First-principles data

Formula	Space group	Case	Theory	Remark	ΔEf [eV per atom]
monoclinic Li3CuNp2S6	C2/m	-	DFT (r2SCAN)	-	-1.50
monoclinic Ge5Si2C9	Pm	-	vdW-DF	doubtful: it includes the strain energy of another functional's geometry	0.84
hexagonal V3GaC2	P63/mmc	-	DFT (r2SCAN)	-	-0.60
rhombohedral LiNi2IrO6	R3	-	DFT (r2SCAN)	-	-1.16
MgCu2-type CePt2	-	-	PET-OMATPES (a learned potential that was trained on r2SCAN), at its own relaxed structure and not DFT's	-	-1.11
tetragonal Co4Ge5	P-4c2	spin polarization neglected	DFT (r2SCAN)	-	-0.02
tetragonal In3PTe2	I4/mmm	-	DFT (PBEsol)	-	-0.17
trigonal SrAt2	P-3m1	-	rev-vdW-DF2	-	-1.69
trigonal Pb3F4Br2	P-3m1	-	DFT (PBEsol)	-	-1.87
tetragonal Ti4Sb3O2	P4/mmm	-	DFT (r2SCAN)	-	-1.42
NbPt3	I4/mmm	-	MS-B86bl	doubtful: it includes the strain energy of another functional's geometry	-0.72
monoclinic NaLiCoCl4	C2	-	r2SCAN+U+rVV10	-	-1.58
hexagonal Ta2NbSn3Se6	P-62m	-	N12	-	-0.66
VWMo2Si8	P4/mmm	-	rev-vdW-DF2	-	-0.41
CuZnRuO4	Imma	-	r2SCAN+U	-	-1.23
orthorhombic CsLiAmO3	Cmcm	-	DFT (r2SCAN)	-	-2.42